DFT results

formula & space group & functional & reflectance (450 nm) [%] & reflectance (550 nm) [%] & reflectance (633 nm) [%] & reflectance (650 nm) [%] \\
\hline
ZrSnSe$_{2}$ & R$\bar{3}$m & r²SCAN+rVV10 & 45 & 51 & 46 & 44 \\
ZnNi$_3$YB & No. 191 & r²SCAN & 40 & 52 & 61 & 61 \\
YSc$_{3}$Au$_{4}$ & R$\bar{3}$m & r²SCAN & 31 & 35 & 52 & 53 \\
MgIn$_{9}$Bi$_{2}$ & P4/mmm & r²SCAN & 84 & 84 & 85 & 84 \\
La$_{2}$Pd$_{4}$AuAl$_{3}$ & P$\bar{4}$m2 & r²SCAN & 50 & 55 & 60 & 61 \\
BiAlSbO$_{6}$ & P$\bar{3}$1c & r²SCAN & 22 & 19 & 12 & 12 \\
Cu$_{2}$Ga$_{3}$Al & P$\bar{4}$m2 & r²SCAN & 71 & 62 & 47 & 50 \\
BaIrP & P213 & r²SCAN & 48 & 45 & 37 & 36 \\
SrNiC & P4/nmm & r²SCAN+rVV10 & 38 & 43 & 60 & 61 \\
Y$_{3}$Zn$_{9}$Al$_{2}$ & Immm & r²SCAN & 56 & 57 & 58 & 59 \\
La$_{3}$Rh$_{3}$Ga & Cmcm & r²SCAN & 50 & 51 & 52 & 53 \\
NbCoB$_{4}$ & P6/mmm & r²SCAN & 54 & 51 & 55 & 55 \\
Zr$_{2}$Rh$_{3}$Ir$_{3}$ & Pmmm & r²SCAN & 55 & 50 & 57 & 58 \\
Pt2Mo-type VNi$_{2}$ & - & r²SCAN & 68 & 64 & 59 & 59 \\
Sr2ZrIrO6 & I4/m, no. 87 & r²SCAN & 17 & 15 & 12 & 12 \\
La$_{2}$NiRhSn$_{4}$ & Amm2 & r²SCAN & 43 & 44 & 48 & 48 \\
Rh5Pt4Zn & Pmmm & r²SCAN & 73 & 77 & 79 & 79 \\
NiPd$_{3}$Se$_{8}$ & C2/m & r²SCAN+rVV10 & 66 & 69 & 66 & 65 \\
La$_{3}$Rh$_{2}$Cu$_{2}$Ge$_{4}$ & Immm & r²SCAN & 41 & 43 & 47 & 47 \\
BaPtCu$_{2}$ & R3m & r²SCAN & 48 & 47 & 45 & 46 \\
ZrAt$_{2}$Br & Cmcm & r²SCAN+rVV10 & 28 & 20 & 16 & 16 \\
C36 TiCr2 & P63/mmc & r²SCAN & 60 & 63 & 65 & 66 \\
L21 Pd$_{2}$TiIn & - & r²SCAN & 37 & 53 & 45 & 45 \\
SrMgPt$_{2}$Zn & I$\bar{4}$m2 & r²SCAN & 52 & 53 & 48 & 47 \\
TiCoPtGa & F$\bar{4}$3m & r²SCAN & 50 & 54 & 50 & 49 \\
Nd$_{2}$Ni$_{2}$Cd & P4/mbm & r²SCAN & 58 & 62 & 60 & 60 \\
Sc3NbRu4 & I4/mmm & r²SCAN & 50 & 51 & 54 & 54 \\
Zr3PtAl3Ge2 & P-62m & r²SCAN & 46 & 51 & 56 & 55 \\
La$_{4}$GeBiTe$_{2}$ & P2/m & r²SCAN+rVV10 & 34 & 34 & 31 & 31 \\
PdPt$_{5}$Sn$_{2}$ & Pbam & r²SCAN & 58 & 64 & 64 & 64 \\
Ru$_{3}$GaGe$_{2}$ & P4/mmm & r²SCAN & 51 & 45 & 40 & 39 \\
FeIr$_{3}$ & I4/mmm & r²SCAN & 71 & 69 & 67 & 68 \\